DFT results

r2SCAN+rVV10 gives Fm-3m TiC(100) on P63/mmc Cr2AlC(10-10) an interface separation energy of 1.64 J/m^2, a minimum distance across the interface d_min of 1.98 Å and a contact potential difference (CPD) of 0.18 eV.

DFT (r2SCAN) gives Ti3MoCo2 [P4/mmm] an ε1 at 633 nm of 5.1 and an absorptive part ε2 of the complex permittivity for 633 nm light of 28.

When unstrained AgInSe2 (chalcopyrite, I-42d) is measured, the band gap is 1.2 eV (direct). hybrid DFT (HSE06) gives chalcopyrite AgInSe2 (+1.5% isotropic strain within the (110) plane) a calculated bandgap energy of 1.0 eV.

DFT (r2SCAN) gives Sr4Tc3O10 [I4/mmm] a net magnetization of 0.0 Bohr magnetons per atom.